Calculated properties

Formula, Symmetry, Case, Method, Result, experiment
K₂NaCu₃₂Ag₆, "P3̄m1, #164", -, DFT-r2SCAN, density 6.75 g/cm³; energy above competing phases 61 meV/atom; cohesive energy 3.47 eV/atom; states at Fermi level 0.30 per eV per atom, -
Mg2InAsN4, Pmn21, (120) surface, DFT-r2SCAN, surface energy 1.5 J/m2, -
Ti₂FeRhSb₂, "R3m, #160", -, DFT-r2SCAN, mean Bader basin volume (Ti) 11.4 Å³; mean Bader basin volume (Fe) 15.7 Å³; mean Bader basin volume (Rh) 21.4 Å³; mean Bader basin volume (Sb) 25.4 Å³, -
ZrTiIr₂Sb₂, "P4̄m2, #115", -, DFT-HSE06, formation energy -1.1 eV/atom, -
PbTi(PO₄)₂, "C2/c, #15", -, DFT-r2SCAN, elastic constant (C46) 6.3 GPa, -
Pa₂ZrSe₆, "C2/m, #12", -, r²SCAN+rVV10, volume 30 Å³/atom, -
15R-zinc sulphide, "R3m, #160", -, DFT-HSE06, calculated smallest direct gap 3.437 eV, "ZnS (zincblende, F-43m): band gap 3.68 eV (300 K)"
Hf₉Ta₇N₂₄, "P2, #3", -, DFT-r2SCAN, density 10.90 g/cm³; cohesive energy 7.26 eV/atom, -